{"compound": "cubic Ba2BiO6Ta", "method": "DFT-HSE06", "cell volume V [Å³]": 634.4, "number of formula units Z": 4, "volume per atom [Å³]": 15.86}
{"compound": "AsSbY2", "space_group": "P6_3/mmc, No. 194", "method": "DFT-PBEsol", "cell volume V [Å³]": 211.5, "number of formula units Z": 2}
{"compound": "Ag9Au17Bi", "space_group": "Imm2, No. 44", "method": "DFT-r2SCAN", "cell volume V (Z = 2) [Å³]": 964.4}
{"compound": "Ge2IrLaPt", "space_group": "I-4m2, No. 119", "method": "BLYP", "remark": "doubtful: it relaxed to a cell whose proportions differ from the given one's by over 8%", "cell volume V [Å³]": 210.2, "number of atoms in the cell": 10, "volume per atom [Å³]": 21.02}
{"compound": "BaCa2Na3P2Sb", "space_group": "Amm2, No. 38", "method": "MACE-MPA-0 (machine-learned potential)", "cell volume V [Å³]": 481.6, "number of atoms in the cell": 18}
{"compound": "Mg5Sc3", "space_group": "I4/mmm, No. 139", "method": "DFT-r2SCAN", "cell volume V (16 atoms) [Å³]": 367.1}
{"compound": "cubic perovskite O3SrTi", "method": "DFT-PBEsol", "cell volume V (Z = 1) [Å³]": 58.91}
{"compound": "Ca3La2Pd2", "space_group": "C2/m, No. 12", "method": "DFT-r2SCAN", "cell volume V [Å³]": 439.9, "number of atoms in the cell": 14, "volume per atom [Å³]": 31.42}
{"compound": "LiBa3Sc2InAs2O5", "space_group": "I-4m2", "method": "DFT-r2SCAN", "cell volume V (28 atoms) [Å³]": 516.3}
{"compound": "F6NbZn", "space_group": "P312, No. 149", "method": "MACE-MPA-0 (machine-learned potential)", "cell volume V (Z = 1) [Å³]": 113.2, "volume per atom [Å³]": 14.15}
{"compound": "OSc2Y6", "space_group": "Fm-3m, No. 225", "method": "MACE-MPA-0 (machine-learned potential)", "cell volume V [Å³]": 963.9, "number of atoms in the cell": 36, "volume per atom [Å³]": 26.78}
{"compound": "TiTa2NbC4", "space_group": "R3m", "method": "PET-MAD-S 1.6 (machine-learned potential)", "cell volume V (hexagonal axes, Z = 3) [Å³]": 262.1, "volume per atom [Å³]": 10.92}
{"compound": "AsHf3P", "space_group": "Cmcm, No. 63", "method": "DFT-PBEsol", "cell volume V [Å³]": 379.2, "number of formula units Z": 4, "volume per atom [Å³]": 18.96}
{"compound": "TaSbO5", "space_group": "Amm2", "method": "DFT-PBE", "cell volume V [Å³]": 201.1, "number of atoms in the cell": 14}
{"compound": "CuGa2NiS4", "space_group": "Pc, No. 7", "method": "r2SCAN+rVV10", "cell volume V [Å³]": 296.0, "number of atoms in the cell": 16, "volume per atom [Å³]": 18.50}
{"compound": "SnMoSe2Te2", "space_group": "P-6m2", "method": "PBE+rVV10L", "cell volume V (Z = 1) [Å³]": 150.7}
{"compound": "marshite (CuI)", "method": "PBE+D3", "cell volume V (8 atoms) [Å³]": 225.7, "volume per atom [Å³]": 28.21}
{"compound": "barium monoferrite (BaFe2S4)", "method": "DFT-PBEsol", "cell volume V [Å³]": 281.9, "number of atoms in the cell": 14}
{"compound": "Ca2Y2Mn2O9", "space_group": "P321", "method": "DFT-HSE06", "cell volume V (Z = 3) [Å³]": 538.6}
{"compound": "La2Nb2O7", "space_group": "Fd-3m", "method": "DFT-r2SCAN", "cell volume V (88 atoms) [Å³]": 1214}
{"compound": "NiIr3Si4", "space_group": "Pm", "method": "DFT-r2SCAN", "cell volume V [Å³]": 110.3, "number of atoms in the cell": 8, "volume per atom [Å³]": 13.79}
{"compound": "Rb2Cu3Br8", "space_group": "P-1", "method": "r2SCAN+rVV10", "cell volume V [Å³]": 386.4, "number of formula units Z": 1, "volume per atom [Å³]": 29.72}
{"compound": "B4CaRe", "space_group": "Pbam, No. 55", "method": "DFT-r2SCAN", "cell volume V (Z = 4) [Å³]": 247.4}
{"compound": "AlB2", "space_group": "P6/mmm", "method": "DFT-PBEsol", "cell volume V (3 atoms) [Å³]": 25.41}
{"compound": "AsGa2In2N3", "space_group": "Pm, No. 6", "method": "DFT-HSE06", "cell volume V [Å³]": 126.5, "number of atoms in the cell": 8, "volume per atom [Å³]": 15.81}
{"compound": "ZrSi7C8", "space_group": "P3m1", "method": "DFT-PBE", "cell volume V [Å³]": 178.7, "number of atoms in the cell": 16}
{"compound": "AgC2Rb", "space_group": "P4/mmm, No. 123", "method": "DFT-r2SCAN", "cell volume V (Z = 1) [Å³]": 107.1, "volume per atom [Å³]": 26.77}
{"compound": "AsVZr", "space_group": "I4/mmm, No. 139", "method": "SevenNet-l3i5 (machine-learned potential)", "cell volume V [Å³]": 199.0, "number of formula units Z": 4}
{"compound": "Sb2SrZn2", "space_group": "P-3m1, No. 164", "method": "SevenNet-0 (machine-learned potential)", "cell volume V (5 atoms) [Å³]": 140.1}
{"compound": "Ga2STe", "space_group": "P6_3mc, No. 186", "method": "PET-OMat-S+D3(BJ) (machine-learned potential)", "cell volume V [Å³]": 205.2, "number of formula units Z": 2}
{"compound": "Al2Co3Nb", "space_group": "P4/mmm, No. 123", "method": "SevenNet-0 (machine-learned potential)", "cell volume V (Z = 1) [Å³]": 76.09, "volume per atom [Å³]": 12.68}
{"compound": "O8Si3Sn", "space_group": "C2/m, No. 12", "method": "MACE-MPA-0 (machine-learned potential)", "cell volume V [Å³]": 218.6, "number of formula units Z": 2}